Computed values

PET-OMat-S (machine-learned potential) run on MnPt2Sn4 (R-3m, rhombohedral) finished: unit cell volume (hexagonal axes) = 461.4 Å³, number of atoms in the cell = 21, volume per atom = 21.97 Å³
PBEsol run on In8Ga4Sb5P7 (C2, monoclinic) finished: unit cell volume = 1295 Å³, number of atoms in the cell = 48
PBEsol run on Ba2ZnO3 (C2/c, monoclinic) finished: cell volume V (48 atoms) = 814.9 Å³, volume per atom = 16.98 Å³
HSEsol run on Zr2TiNb6 (Fmmm, orthorhombic) finished: unit cell volume (36 atoms) = 665.6 Å³, volume per atom = 18.49 Å³
PET-MAD-S 1.6 (machine-learned potential) run on Mg2CdSe2Te (Cmc21, orthorhombic) finished: conventional cell volume (Z = 4) = 702.0 Å³, volume per atom = 29.25 Å³
PET-OMat-S (machine-learned potential) run on MgCoCuO3 (Pmn21, orthorhombic) finished: volume of the conventional unit cell (12 atoms) = 121.1 Å³
HISS run on Si5Se7 (C2/m, monoclinic) (remark: doubtful: it relaxed to a cell whose proportions differ from the given one's by over 8%) finished: cell volume = 550.8 Å³, number of atoms in the cell = 24, volume per atom = 22.95 Å³
r2SCAN run on MoPd (Pmma, orthorhombic) finished: cell volume V (Z = 2) = 60.09 Å³
r2SCAN run on Mg5Ag (P63/mmc, hexagonal) finished: unit cell volume = 258.2 Å³, number of atoms in the cell = 12
HSE06 run on Y2Sb (P4/nmm, tetragonal) finished: unit cell volume = 168.9 Å³, number of formula units Z = 2
SevenNet-0 (machine-learned potential) run on Ga2AlP2As (Imm2, orthorhombic) finished: cell volume = 261.2 Å³, number of formula units Z = 2
r2SCAN run on W3Mo (Fm-3m, cubic) finished: volume of the unit cell = 253.4 Å³, number of formula units Z = 4, volume per atom = 15.84 Å³
r2SCAN run on CsRbO (R3m, rhombohedral) finished: cell volume V (hexagonal axes) = 283.7 Å³, number of atoms in the cell = 9, volume per atom = 31.52 Å³
MACE-MPA-0 (machine-learned potential) run on Cu2C2N2SeS (Pm, monoclinic) finished: cell volume V = 151.1 Å³, number of formula units Z = 1
HSE06 run on BeP2 (P41212, tetragonal) finished: conventional cell volume = 390.5 Å³, number of formula units Z = 8
r2SCAN run on TlAgZn2As2S6 (I222) finished: cell volume (48 atoms) = 1104 Å³